Compound; Space group; Case; Method; r2SCAN E_ads(NH3, molecular) [eV]
HgTh2; I4/mcm, #140; (211)-oriented surface; r2SCAN meta-GGA; -0.97
In2NbTi3; Cmmm, #65; (010)-oriented surface; r2SCAN meta-GGA; -1.09